Simulation summary

SrCa2PuSe4 (space group P2/m) by r2SCAN+rVV10 → distance to the convex hull 46 meV per atom, cohesive energy 4.81 eV atom⁻¹, total density of states (TDOS) at EF 0.26 per eV per atom, bare Sommerfeld coefficient 4.96 mJ/(mol K²), mass density 5.59 g/cc, DFT+SOC formation energy -2.169 eV atom⁻¹
Al3Ta3Ti2 (space group Pmmm) by r²SCAN → distance to the convex hull 78 meV per atom, cohesive energy 5.78 eV atom⁻¹, total density of states (TDOS) at EF 0.72 per eV per atom, bare Sommerfeld coefficient 13.60 mJ/(mol K²), mass density 8.94 g/cc, DFT+SOC formation energy -0.277 eV atom⁻¹
GaSc (space group Pm-3m) by r²SCAN → distance to the convex hull 52 meV per atom, cohesive energy 4.07 eV atom⁻¹, total density of states (TDOS) at EF 0.39 per eV per atom, bare Sommerfeld coefficient 1.86 mJ/(mol K²), mass density 5.11 g/cc
Ta2Si (space group I4/mcm) by r²SCAN → distance to the convex hull 0.0 meV per atom, cohesive energy 7.47 eV atom⁻¹, total density of states (TDOS) at EF 0.47 per eV per atom, bare Sommerfeld coefficient 3.36 mJ/(mol K²), mass density 13.49 g/cc, DFT+SOC formation energy -0.632 eV atom⁻¹; vs lab value: density = 13.554 g/cm³ (X-ray), formation enthalpy = -126.4 kJ/mol (tetragonal)
Y4SiBiSe2 (space group P2/m) by r2SCAN+rVV10 → distance to the convex hull 62 meV per atom, cohesive energy 5.32 eV atom⁻¹, total density of states (TDOS) at EF 0.25 per eV per atom, bare Sommerfeld coefficient 4.72 mJ/(mol K²), mass density 5.98 g/cc, DFT+SOC formation energy -1.549 eV atom⁻¹
Ga3Rh2Sc3Ge (space group P-62m) by r²SCAN → distance to the convex hull 131 meV per atom, cohesive energy 4.71 eV atom⁻¹, total density of states (TDOS) at EF 0.51 per eV per atom, bare Sommerfeld coefficient 10.71 mJ/(mol K²), mass density 6.67 g/cc
V4Ta2C3P3 (space group C2/c) by r²SCAN → distance to the convex hull 23 meV per atom, cohesive energy 6.42 eV atom⁻¹, total density of states (TDOS) at EF 0.43 per eV per atom, bare Sommerfeld coefficient 12.2 mJ/(mol K²), mass density 8.07 g/cc, DFT+SOC formation energy -0.784 eV atom⁻¹
In3Cu2Ca3 (space group C2/m) by r²SCAN → distance to the convex hull 56 meV per atom, cohesive energy 3.04 eV atom⁻¹, total density of states (TDOS) at EF 0.49 per eV per atom, bare Sommerfeld coefficient 9.28 mJ/(mol K²), mass density 5.01 g/cc
Al2Pt4PdY (space group I4/mmm) by r²SCAN → distance to the convex hull 0.0 meV per atom, cohesive energy 5.90 eV atom⁻¹, total density of states (TDOS) at EF 0.20 per eV per atom, bare Sommerfeld coefficient 3.68 mJ/(mol K²), mass density 13.55 g/cc, DFT+SOC formation energy -1.102 eV atom⁻¹
h-ZrRuP (space group P-62m) by r²SCAN → distance to the convex hull 17 meV per atom, cohesive energy 6.33 eV atom⁻¹, total density of states (TDOS) at EF 0.76 per eV per atom, bare Sommerfeld coefficient 5.37 mJ/(mol K²), mass density 8.12 g/cc
SnV6Sb (space group Amm2) by r²SCAN → distance to the convex hull 74 meV per atom, cohesive energy 4.37 eV atom⁻¹, total density of states (TDOS) at EF 0.65 per eV per atom, bare Sommerfeld coefficient 12.24 mJ/(mol K²), mass density 7.30 g/cc, DFT+SOC formation energy -0.138 eV atom⁻¹
Np3HoNa4N8 (space group C2/m) by r²SCAN (remark: 4f levels left out) → distance to the convex hull 0.0 meV per atom, total density of states (TDOS) at EF 0.04 per eV per atom, bare Sommerfeld coefficient 1.6 mJ/(mol K²), mass density 7.74 g/cc, net non-4f magnetic moment 2 μB per formula unit
BaCu5ZnP2 (space group P4/mmm) by r²SCAN → distance to the convex hull 0.0 meV per atom, cohesive energy 3.74 eV atom⁻¹, total density of states (TDOS) at EF 0.21 per eV per atom, bare Sommerfeld coefficient 4.32 mJ/(mol K²), mass density 6.64 g/cc
GaAc3Si3 (space group Imm2) by r²SCAN → distance to the convex hull 6 meV per atom, cohesive energy 4.59 eV atom⁻¹, total density of states (TDOS) at EF 0.44 per eV per atom, bare Sommerfeld coefficient 7.21 mJ/(mol K²), mass density 7.32 g/cc, DFT+SOC formation energy -0.684 eV atom⁻¹
Cu4RhY (space group Cmmm) by r²SCAN → distance to the convex hull 0.0 meV per atom, cohesive energy 4.51 eV atom⁻¹, total density of states (TDOS) at EF 0.32 per eV per atom, bare Sommerfeld coefficient 4.62 mJ/(mol K²), mass density 8.33 g/cc
Zn3Ir2Ni (space group Cmmm) by r²SCAN → distance to the convex hull 26 meV per atom, cohesive energy 4.11 eV atom⁻¹, total density of states (TDOS) at EF 0.40 per eV per atom, bare Sommerfeld coefficient 5.58 mJ/(mol K²), mass density 13.64 g/cc, DFT+SOC formation energy -0.210 eV atom⁻¹